BeTe (space group P63mc); G₀W₀@r²SCAN (with r²SCAN's spin-orbit coupling added); theoretical lowest direct G₀W₀ quasiparticle gap including SOC: 3.91 eV; theoretical difference between the direct and fundamental band gaps (G0W0+SOC): 0.77 eV
HfNbONS₂ (space group P2₁); G₀W₀@r²SCAN (with r²SCAN's spin-orbit coupling added); theoretical lowest direct G₀W₀ quasiparticle gap including SOC: 2.55 eV; theoretical difference between the direct and fundamental band gaps (G0W0+SOC): 0.24 eV
Bi2MoO6 (space group Cmce); G₀W₀@r²SCAN (with r²SCAN's spin-orbit coupling added); theoretical lowest direct G₀W₀ quasiparticle gap including SOC: 1.07 eV; theoretical difference between the direct and fundamental band gaps (G0W0+SOC): 0.00 eV
TlLa₂VMo₂O₁₂ (space group P1̄); G₀W₀@r²SCAN (with r²SCAN's spin-orbit coupling added); theoretical lowest direct G₀W₀ quasiparticle gap including SOC: 4.61 eV; theoretical difference between the direct and fundamental band gaps (G0W0+SOC): 0.06 eV
BeAl₂SiN₄ (space group I4̄2m); G₀W₀@r²SCAN; theoretical lowest direct G₀W₀ quasiparticle gap including SOC: 5.51 eV; theoretical difference between the direct and fundamental band gaps (G0W0+SOC): 0.00 eV
chalcopyrite InAlAs2 (space group I-42d); G₀W₀@r²SCAN (with r²SCAN's spin-orbit coupling added); theoretical lowest direct G₀W₀ quasiparticle gap including SOC: 1.65 eV; theoretical difference between the direct and fundamental band gaps (G0W0+SOC): 0.00 eV
ordered Mg₀.₈Hg₀.₂S (space group R3m); G₀W₀@r²SCAN (with r²SCAN's spin-orbit coupling added); theoretical lowest direct G₀W₀ quasiparticle gap including SOC: 2.70 eV; theoretical difference between the direct and fundamental band gaps (G0W0+SOC): 0.00 eV
ordered Hf₀.₂₅Zr₀.₇₅SnO₃ (space group P1); G₀W₀@r²SCAN (with r²SCAN's spin-orbit coupling added); theoretical lowest direct G₀W₀ quasiparticle gap including SOC: 3.56 eV; theoretical difference between the direct and fundamental band gaps (G0W0+SOC): 0.09 eV
Cs₂PtSe₂ (space group Immm); G₀W₀@r²SCAN (with r²SCAN's spin-orbit coupling added); theoretical lowest direct G₀W₀ quasiparticle gap including SOC: 2.78 eV; theoretical difference between the direct and fundamental band gaps (G0W0+SOC): 0.45 eV